Calculated properties

We ran r²SCAN+rVV10 on the cesium carbide CsC$_{5}$ [C2/m] and found that its net magnetic moment is 0.00 μB/formula unit. When Sn$_{2}$VO$_{3}$(BO$_{3}$) [P$\bar{1}$] is calculated with r²SCAN+rVV10 (remark: the magnetic order is undecided), the net magnetic moment is 2.0 μB/formula unit.